compound  symmetry  theory  frequency of the highest polar LO mode [cm^-1]
PuH2CP2O6  C2/m, no. 12  r2SCAN and HSE06  3083
H-lanthanum orthoborate  P2_1/m, no. 11  r²SCAN  1384
HfBa5N4F2  Amm2, no. 38  r²SCAN  655
Y3SbO3  C2/m  r²SCAN  590
Ga2Te2Se  Cc, no. 9  r2SCAN and r2SCAN+rVV10  251
cesium hexafluoroaurate(V)  R-3, no. 148  r²SCAN  654
orthorhombic perovskite neodymium cobalt oxide  -  r2SCAN+U  674
CoZnCuF6  C2/c, no. 15  r2SCAN+U and HSE06  542
ordered FeSe0.5S0.5  P4mm, no. 99  r2SCAN+rVV10 and HSE06  337
sodium hydrogen phosphoramidate  P6_3, no. 173  r²SCAN  3127
NaLi3(NH2)4  I-4  r²SCAN  3486
orthorhombic perovskite praseodymium indate  -  r²SCAN  618
GaAlSe3  Cmc21  r2SCAN and r2SCAN+rVV10  352
LiC5H3O2N4·2H2O  P1  r2SCAN and r2SCAN+rVV10  3477
RbUO2(NO3)3  R-3c  r²SCAN  1581
HgMgSi2As4  I-4, no. 82  r²SCAN  403